## CaMg7 in P-6m2
r2SCAN results
distance to the convex hull: 66 meV/atom
cohesion energy: 1.74 eV per atom
electronic DOS g(EF): 0.45 per eV per atom
γ_bare: 8.48 mJ/(mol K²)
density ρ: 1.76 g/cm^3

## tetragonal La2RhCu3Sb4 in P-4m2
r2SCAN results
distance to the convex hull: 116 meV/atom
cohesion energy: 4.17 eV per atom
electronic DOS g(EF): 0.49 per eV per atom
γ_bare: 11.5 mJ/(mol K²)
density ρ: 8.03 g/cm^3
heat of formation with spin-orbit effects included: -0.647 eV per atom

## tetragonal V5WFe4 in P4/mmm
PBEsol+DMFT results
coefficient of the T-linear term in the electronic heat capacity: 62.10 mJ/(mol K²)

## Eu2Mo2O7 in R-3m
r2SCAN+U results
electronic DOS g(EF): 0.69 per eV per atom
γ_bare: 17.8 mJ/(mol K²)
density ρ: 7.11 g/cm^3

## Cd4TeSe2S in I-42m
r2SCAN+rVV10 results
phonon entropy at 50 K: 68.8 J/(mol K)
phonon entropy at 100 K: 150.4 J/(mol K)
phonon entropy at 200 K: 265.6 J/(mol K)
phonon entropy at 298 K: 340.0 J/(mol K)
phonon entropy at 600 K: 476.8 J/(mol K)
phonon entropy at 1000 K: 577.6 J/(mol K)

## monoclinic BaCuMgF7 in P21/c
r2SCAN results
heat capacity at constant volume (50 K): 37 J/(mol K)
heat capacity at constant volume (100 K): 98 J/(mol K)
heat capacity at constant volume (200 K): 176 J/(mol K)
heat capacity at constant volume (298 K): 210 J/(mol K)
heat capacity at constant volume (600 K): 238 J/(mol K)
heat capacity at constant volume (1000 K): 245 J/(mol K)

## rhombohedral Fe3Sb2 in R-3m
PET-OMat, harmonic, at constant volume, on a structure that the potential relaxed and DFT didn't results
lattice specific heat Cv at 298 K (harmonic phonons, ML potential): 119.5 J/(mol K)

## cubic ScNbAl4 in F-43m
PBEsol+DMFT results
coefficient of the T-linear term in the electronic heat capacity: 0.966 mJ/(mol K²)

## orthorhombic La2AgBiS5 in Pnma
r2SCAN results
phonon entropy at 50 K: 53.1 J/(mol K)
phonon entropy at 100 K: 131.4 J/(mol K)
phonon entropy at 200 K: 252.9 J/(mol K)
phonon entropy at 298 K: 335.7 J/(mol K)
phonon entropy at 600 K: 487.8 J/(mol K)
phonon entropy at 1000 K: 601.2 J/(mol K)

## tetragonal BaSrZrO4 in P-421m
PET-MAD, harmonic, at constant volume, on a structure that the potential relaxed and DFT didn't results
lattice specific heat Cv at 298 K (harmonic phonons, ML potential): 148.4 J/(mol K)

## tetragonal PuRhAsH in P4/nmm
r2SCAN results
distance to the convex hull: 0.0 meV/atom
cohesion energy: 4.37 eV per atom
electronic DOS g(EF): 0.53 per eV per atom
γ_bare: 5.00 mJ/(mol K²)
density ρ: 11.59 g/cm^3
heat of formation with spin-orbit effects included: -0.887 eV per atom

## orthorhombic SrIr2Ga2 in Fddd
r2SCAN results
distance to the convex hull: 0.0 meV/atom
cohesion energy: 5.02 eV per atom
electronic DOS g(EF): 0.018 per eV per atom
γ_bare: 0.20 mJ/(mol K²)
density ρ: 9.94 g/cm^3
heat of formation with spin-orbit effects included: -0.652 eV per atom

## Ti4GeC3 MAX phase
r2SCAN results
phonon entropy at 50 K: 4.8 J/(mol K)
phonon entropy at 100 K: 24.8 J/(mol K)
phonon entropy at 200 K: 80.0 J/(mol K)
phonon entropy at 298 K: 131.2 J/(mol K)
phonon entropy at 600 K: 248.8 J/(mol K)
phonon entropy at 1000 K: 344.8 J/(mol K)

## monoclinic Rb2Au3Sn2 in P21/c
r2SCAN results
distance to the convex hull: 33 meV/atom
cohesion energy: 2.94 eV per atom
electronic DOS g(EF): 0.32 per eV per atom
γ_bare: 5.32 mJ/(mol K²)
density ρ: 6.95 g/cm^3
heat of formation with spin-orbit effects included: -0.320 eV per atom

## tetragonal BaVNiP2 in I-4m2, +1.6% biaxial strain parallel to (110)
PBEsol+DMFT results
coefficient of the T-linear term in the electronic heat capacity: 29.695 mJ/(mol K²)

## Ba2In2Sb3 in C2/m
r2SCAN+rVV10 results
distance to the convex hull: 36 meV/atom
cohesion energy: 3.40 eV per atom
electronic DOS g(EF): 0.17 per eV per atom
γ_bare: 2.87 mJ/(mol K²)
density ρ: 5.81 g/cm^3
heat of formation with spin-orbit effects included: -0.809 eV per atom